Calculated properties

Within DFT-r2SCAN, the Ca-La-Co compound CaLaCo (space group P-3m1) is found to have an energy above hull of 20 meV/atom, a cohesive energy of 3.61 eV/atom, a states at Fermi level of 0.65 per eV per atom, an unenhanced Sommerfeld coefficient of 4.62 mJ/(mol K²) and a density of 4.08 g/cm³. TaVTe3 (space group C2/m) was studied in r2SCAN+rVV10, where its energy above hull equals 91 meV/atom, its cohesive energy equals 4.58 eV/atom, its states at Fermi level equals 0.13 per eV per atom, its unenhanced Sommerfeld coefficient equals 1.50 mJ/(mol K²), its density equals 7.92 g/cm³ and its formation energy with spin-orbit coupling equals -0.414 eV/atom. Within PBEsol+DMFT, the Ta-Ni compound Ta$_{3}$Ni (space group Pm-3n) is found to have an electronic heat capacity coefficient γ of 8.596 mJ/(mol K²). a-Si$_{0.81}$Al$_{0.1}$B$_{0.09}$O$_{0.35}$N$_{1.04}$ was studied in r2SCAN+rVV10 (remark: a learned potential made the glass), where its vibrational entropy at 300 K equals 1.25 k_B per atom and its zero-point energy equals 111 meV/atom.